Within r2SCAN+rVV10, InSiPS2 (P21212) is found to have a calculated band gap Eg of 1.15 eV.

SrCd6ZnAg3 (Amm2) (at a pressure of 4 GPa) was studied in HSEsol+SOC, where its calculated band gap Eg equals 0.00 eV.